DFT results

According to r2SCAN+rVV10, orthorhombic ClH2Na (space group Cmcm) has an energy above the convex hull of 78 meV atom⁻¹, a cohesion energy of 2.78 eV per atom and a crystal density of 1.61 g/cm3. When CaGa2S4 (orthorhombic, Fddd) is measured, the band gap is 4.2 eV. According to r2SCAN, orthorhombic CaGa2S4 (space group Cccm) has a calculated Eg of 3.05 eV. According to HSE06 + spin-orbit coupling, hole transport in cubic double perovskite MgO6Sr2Te has a S (900 K, doping 1e+18 cm⁻³) of 835 uV/K, a S (900 K, doping 1e+19 cm⁻³) of 637 uV/K, a S (900 K, doping 1e+20 cm⁻³) of 438 uV/K and a S (900 K, doping 1e+21 cm⁻³) of 241 uV/K. At the r2SCAN+D3(BJ) level, orthorhombic O8SnTi3 (space group Immm) (remark: doubtful: the cell and its end members may not have kept one structure) shows an energy relative to the composition-weighted average of SnO2 and TiO2 in their P42/mnm forms of 27.24 meV atom⁻¹. According to HISS, CaZn2Ga3 (space group P6/mmm) has a mean density of states in a window of roughly ±0.4 eV centred on EF of 0.276 states/eV per atom. At the Ziman's formula (on r2SCAN's electron-phonon coupling, with PBEsol's spin-orbit correction) level, Pt4TeSe3 (space group R3m) (spin-orbit: if heavy) shows a r2SCAN phonon-limited temperature coefficient of resistivity α at room temperature with any correction for spin-orbit coupling of 0.352 % per K. At the r2SCAN shifted to the HSE06 gap level, KNa3Cd4F12 (space group Im-3) shows a direct absorption onset at α = 10 μm⁻¹ of 7.07 eV, a direct absorption coefficient at 589 nm of 0.00 per μm and an ideal PCE at 0.5 μm absorber thickness (direct transitions only) of 0.0 %. According to DD-RSH-CAM, Li on Hg's site in Mg3HgS4 (space group Pmn21) has a charge-state transition level (+/-) referenced to the VBM of 1.18 eV and a charge-state transition level (+/-) under the CBM of 2.88 eV. At the r2SCAN level, tetragonal BiO6Sr2Ta (space group P4mm) shows a me* (∥ ab) of 1.4 m0 and an electron effective mass along c of 0.90 m0. According to r2SCAN with HSE06 band edges, a Cl-on-O substitution in rhombohedral Al3GaO6 (space group R-3) (site 18f at 0.0 0.31 0.13) has a number of unpaired electrons in the +1 charge state of 0.00, a number of unpaired electrons in the 0 charge state of 1 and a number of unpaired electrons in the -1 charge state of 0.00. According to WC, FeIrNi6 (space group P4/mmm) has a mean density of states in a window of roughly ±0.2 eV centred on EF of 1.483 states/eV per atom, a spin polarization around the Fermi energy of -44.79 % and a max. atomic spin moment ms of 2.867 μ_B. According to HSE06, monoclinic N12Nb3Ta5 (space group Pm) (remark: doubtful: the cells may differ in a second way, such as a distortion that only some of them made, so their differences needn't come from the stated change) has a mean density of states in a window of roughly ±0.4 eV centred on EF of 0.188 states/eV per atom. In the lab, unstrained NiTi (phase not stated) shows a band gap of 0 eV (metallic, no gap). At the MS-PBEl level, trigonal NiTi (space group P-3) (+1% uniaxial strain along [0001]) shows a calculated Eg of 0.00 eV. At the r2SCAN+rVV10 level, a-Ge–Te–Se (20 at.% Ge, 72 at.% Te and 8 at.% Se) (remark: a learned potential made the glass) shows a harmonic vibrational heat capacity per unit mass at 100 K of 0.178 kJ/(kg K), a harmonic vibrational heat capacity per unit mass at 150 K of 0.198 kJ/(kg K), a harmonic vibrational heat capacity per unit mass at 200 K of 0.207 kJ/(kg K), a harmonic vibrational heat capacity per unit mass at 250 K of 0.212 kJ/(kg K), a harmonic vibrational heat capacity per unit mass at room temperature of 0.215 kJ/(kg K) and a harmonic vibrational heat capacity per unit mass at 400 K of 0.218 kJ/(kg K). At the r2SCAN level, tetragonal Cu2EuNbO8Sr2 (space group I4/mcm) shows a Pugh's ratio B/G of 1.82, a compressional wave velocity of 6.20 km/s, a speed of sound (transverse waves) of 3.49 km/s, an average sound speed v_avg of 3.89 km/s, a θD of 499 K and a minimum phonon thermal conductivity of 1.4 W m⁻¹ K⁻¹. At the HSE06 level, NaSrCuF6 (space group P312) shows a calculated Eg of 4.34 eV. Experimentally, unstrained Sb2SnZn (chalcopyrite, I-42d) has a band gap of 0.4 eV (298 K). At the HISS level, tetragonal Sb2SnZn (space group I-42d) (+1.6% uniaxial strain along [110]) shows a calculated Eg of 0.80 eV. At the PBEsol level, tetragonal CaPd4Te2 (space group P42/mnm) shows a ΔEf of -0.65 eV per atom. According to r2SCAN+U, rhombohedral NiO3Tc (space group R-3) has an atomic volume of 10.4 Å3/atom. At the r2SCAN level, Ni3Bi2Se2 (space group C2/m) shows a C46 of 8.4 GPa. According to r2SCAN, La2O2(O2) (space group Amm2) has an energy above the convex hull of 69 meV atom⁻¹, a cohesion energy of 6.28 eV per atom and a crystal density of 6.11 g/cm3. According to r2SCAN, rhombohedral Al8Ni6Zn (space group R-3) has a ⟨q_Bader⟩(Ni) of -2.36 e, a ⟨q_Bader⟩(Zn) of 0.13 e and a ⟨q_Bader⟩(Al) of 1.75 e. At the LDA level, orthorhombic GeSi2Sn3 (space group Imm2) shows a lowest Γ-point phonon frequency excluding acoustic modes (imaginary reported as negative) of 51.99 cm-1. According to r2SCAN, monoclinic Be2P3Pb2Sb (space group C2) has a net magnetization of 0.00 μ_B/atom.